Computed values

At the r2SCAN level, the point defect Oᵢ⁰ in tetragonal Pd₂V₃ (space group I4/mmm) (25-atom cell, μ_i = μ_i(pure element)) shows a formation energy of -0.53 eV. At the PBEsol level, the point defect V_O⁰ in tetragonal AcOBr (actinium oxybromide) (space group P4/nmm) (24-atom cell, μ_i = μ_i(pure element)) shows a formation energy of 6.58 eV. At the r2SCAN level, the point defect V_In⁰ in orthorhombic InIrMg (space group Pmmm) (indium chemical potential at its upper limit) shows a formation energy of 2.47 eV. At the PBEsol level, the point defect V_Nb⁰ (site 3 of 3) in hexagonal Nb₅ZrN₆ (space group P6̄m2) (48-atom cell, μ_i = μ_i(pure element)) shows a formation energy of 2.66 eV. According to r2SCAN, a neutral Si vacancy in W2Fe5SiB2 (space group P4/mbm) (Si-rich) has a formation energy of 2.72 eV. At the r2SCAN level, the point defect V_Y⁰ in rhombohedral RhYSr₃O₆ (space group R3̄c) (yttrium chemical potential at its upper limit) shows a formation energy of 9.48 eV. According to HSE06, the point defect V_Pb⁰ (site 1 of 4) in triclinic Cd₃Pb₄S₅Te₂ (space group P1) (28-atom cell, μ_i = μ_i(pure element)) (remark: doubtful: it includes the strain energy of another functional's geometry) has a formation energy of 2.08 eV. At the rev-vdW-DF2 level, the point defect Ca_Rh⁰ (site 4 of 4) in monoclinic InRh₈Ca₃ (space group Cm) (36-atom cell, μ_i = μ_i(pure element)) (remark: doubtful: it includes the strain energy of another functional's geometry) shows a formation energy of 1.22 eV. According to r2SCAN, the point defect V_O⁰ in normal spinel magnesium aluminum oxide (oxygen chemical potential at its upper limit) has a formation energy of 7.23 eV. At the LDA level, the point defect Al_Ti⁰ (next to 4 Al, 6 Nb and 4 Ti) in rhombohedral Al₂Nb₂Ti₃ (space group R3̄m) (28-atom cell, μ_i = μ_i(pure element)) (remark: doubtful: it includes the strain energy of another functional's geometry) shows a formation energy of -0.38 eV. At the r2SCAN+rVV10 level, the point defect V_S⁰ in trigonal Nb₅S₈ (space group P312) (6l site at (0.33, 0.0, 0.56), under S-rich conditions) shows a formation energy of 3.21 eV. According to PBEsol, the point defect V_Sb⁰ (site 2 of 3) in rhombohedral ordered InP₀.₂₅Sb₀.₇₅ (space group R3m) (32-atom cell, μ_i = μ_i(pure element)) has a formation energy of 2.01 eV. At the SevenNet-0 (machine-learned potential) level, the point defect V_Hf⁰ in tetragonal NbHf₄N₅ (space group I4/m) (30-atom cell, μ_i = μ_i(pure element)) shows a formation energy of 1.89 eV. According to r2SCAN, a neutral N vacancy in Zr2AlN (space group Cmcm) (N-rich) has a formation energy of 3.62 eV. According to MACE-MPA-0 (machine-learned potential), the point defect V_Cu⁰ (next to 8 Al and 2 Ru) in orthorhombic Al₈Cu₂IrRu (space group C222) (36-atom cell, μ_i = μ_i(pure element)) has a formation energy of 1.08 eV. According to TPSS, the point defect Snᵢ⁰ in monoclinic SnGe₇Si₄ (space group Pm) (24-atom cell, μ_i = μ_i(pure element)) (remark: doubtful: it includes the strain energy of another functional's geometry) has a formation energy of 2.89 eV. At the PBEsol level, a neutral Al-on-Ti antisite in TiRu3Al2 (space group P4/mmm) (24-atom cell, from the pure elements) shows a formation energy of 0.22 eV. According to PBEsol, the point defect V_Os⁰ in monoclinic Os₂USi₂ (space group C2/m) (30-atom cell, μ_i = μ_i(pure element)) has a formation energy of 1.83 eV. According to PET-OMAD-S (machine-learned potential), a neutral Y vacancy in YPdAuAg (space group I-4m2) (32-atom cell, from the pure elements) has a formation energy of 3.19 eV. According to r2SCAN+rVV10, a neutral Sn vacancy (site 1 of 3) in Pb5Sn3SeTe7 (space group Cm) (48-atom cell, from the pure elements) (remark: doubtful: it includes the strain energy of another functional's geometry) has a formation energy of 1.25 eV. At the WC level, a neutral Pt vacancy (site 2 of 3) in Ca2Pt4ZnSi3 (space group P-4m2) (40-atom cell, from the pure elements) (remark: doubtful: it includes the strain energy of another functional's geometry) shows a formation energy of 1.85 eV. According to MS0, a neutral Cd vacancy in Mg2CdSn3O6 (space group Cm) (48-atom cell, from the pure elements) (remark: doubtful: it includes the strain energy of another functional's geometry) has a formation energy of 4.12 eV. At the r2SCAN level, the point defect V_O⁰ in rhombohedral Sc₂Zn₂O₅ (space group R3m) (oxygen chemical potential at its upper limit) shows a formation energy of 4.71 eV. At the HSE06 level, the point defect V_Sn⁰ (4-fold site) in rhombohedral ordered SnGe₁.₅Si₀.₅N₄ (space group R3m) (28-atom cell, μ_i = μ_i(pure element)) (remark: doubtful: it includes the strain energy of another functional's geometry) shows a formation energy of 8.36 eV. At the r2SCAN level, the point defect V_Sn⁰ in rhombohedral SnAu₂Sb₂ (space group R3̄m) (35-atom cell, μ_i = μ_i(pure element)) shows a formation energy of 1.34 eV. At the SCAN+rVV10 level, a neutral Ge vacancy (site 2 of 3) in IrGe2 (space group C2/m) (36-atom cell, Ge-rich) (remark: doubtful: it includes the strain energy of another functional's geometry) shows a formation energy of 2.10 eV. At the r2SCAN level, the point defect V_Ni⁰ in monoclinic ordered NiGe₀.₅Si₀.₅ (space group P2₁/m) (2e (0.0, 0.25, 0.3), Ni-rich environment) shows a formation energy of 1.66 eV. According to r2SCAN+rVV10, the point defect V_P⁰ in triclinic PdK₄P₂S₈ (space group P1̄) (phosphorus chemical potential at its upper limit) (remark: ends as S on P's site beside a vacancy of S) has a formation energy of 3.31 eV. At the r2SCAN level, the point defect V_Hf⁰ in B1 hafnium monocarbide (hafnium chemical potential at its upper limit) shows a formation energy of 9.26 eV. According to HSE06, the point defect V_Hf⁰ (site 1 of 2) in trigonal NbTaHfN₃ (space group P3m1) (48-atom cell, μ_i = μ_i(pure element)) (remark: doubtful: it includes the strain energy of another functional's geometry) has a formation energy of 1.42 eV. According to r2SCAN+rVV10, a neutral Ga vacancy in CuInGa4O8 (space group F-43m) (28-atom cell, from the pure elements) (remark: doubtful: it includes the strain energy of another functional's geometry) has a formation energy of 5.18 eV. According to r2SCAN+D3(BJ), the point defect Se_Sn⁰ in trigonal Pt₂SnS₄Se₂ (space group P3m1) (36-atom cell, μ_i = μ_i(pure element)) has a formation energy of 2.12 eV.